Computed values

Formula  Space group  Case  Theory  Remark  Result
ordered Hf$_{0.5}$Zr$_{0.5}$O$_{2}$  Pc, No. 7  complex formed by a Hf monovacancy and the H interstitial (V$_{\mathrm{Hf}}$–H$_{\mathrm{i}}$), an ordered alloy  HSE06 hybrid DFT  the host may rearrange around v_Hf–H_i(+2); a lower state of v_Hf–H_i(+2) may be missing; v_Hf(0) can rearrange into a lower defect; the host may rearrange around v_Hf(0); v_Hf can rearrange into a lower defect  association energy (> 0 is attractive) for Fermi level at the host's own trapped hole's level 1.60 eV
C$_{22}$H$_{13}$IO$_{2}$  P$\bar{1}$, No. 2  -  r2SCAN+rVV10  -  nearest-neighbour C–H distance 1.08 Å; nearest-neighbour C–O distance 1.21 Å; minimum C–C interatomic distance 1.35 Å; nearest-neighbour C–I distance 2.07 Å
B2 O5 Sn2  P1, No. 1  -  r2SCAN meta-GGA  -  bulk modulus K 51 GPa
Al1 La1 Zn1  Ima2, No. 46  -  r2SCAN meta-GGA  -  g(E$_{F}$) 0.29 per eV per atom
As1 Ca1 Zn1  C2/m, No. 12  (010) surface plane, 8.4 Å film  HSE12s  -  calculated min. direct gap 1.126 eV
ordered AgInTe$_{0.5}$Se$_{1.5}$  C2, No. 5  Mg at the In position (Mg$_{\mathrm{In}}$)  r2SCAN+rVV10 with HSE06 band edges  -  transition level ε(0/-1) measured from the VBM 0.05 eV; transition level ε(0/-1) measured down from the CBM 0.88 eV
Fe1 Ga1 S7 Sm3  P6$_{3}$, No. 173  -  r2SCAN meta-GGA  -  T$_{MF}$ (4f moments excluded) 290 K; Curie–Weiss temperature excluding 4f moments -296 K; magnon band width 38 meV; max. magnon speed 18 km s⁻¹
Ca1 Cu2 S2  I4$_{1}$/amd, No. 141  -  r2SCAN meta-GGA  -  K/μ 2.41; longitudinal wave velocity 4.48 km s⁻¹; shear wave velocity 2.32 km s⁻¹; average acoustic velocity 2.59 km s⁻¹; Debye temperature θ$_{D}$ 286 K; minimum lattice thermal conductivity 0.70 W/mK
Sr₃CaPu₂N₆  C2/m  -  r2SCAN meta-GGA  -  nearest-neighbour Pu–N distance 2.03 Å; nearest-neighbour Ca–N distance 2.41 Å; nearest-neighbour Sr–N distance 2.52 Å
pyrite PtN$_{2}$  -  (110) surface plane, outermost layer N, subsurface Pt (out of Pt$_{2}$N$_{2}$) and N, from the bulk band edges  r2SCAN meta-GGA  -  surface electron affinity (EA) 3.66 eV
Cu1 S7 Sm3 Sn1  P6$_{3}$, No. 173  -  r2SCAN meta-GGA  -  3p orbital population per S atom (occupied states) 4.7; mean energy of the filled sulfur 3p states measured from the valence band edge -2.58 eV
Nb1 S2  P$\bar{6}$m2, No. 187  -  r2SCAN+rVV10  -  1L electron affinity 6.05 eV; layer height h from lowest to highest nucleus 3.12 Å; strain ε of the layer when freed from the bulk 0.0 %; d$_{interlayer}$ (bulk) 6.68 Å; minimum interlayer atom–atom distance 3.55 Å